According to DFT (r2SCAN), Ba6In4NOClF24 [Pm, No. 6] has a net spin moment of 0.00 μB per atom.

At the r²SCAN+rVV10 level, yttrium oxyselenide [P63/mmc, No. 194] shows a net spin moment of 0.00 μB per atom.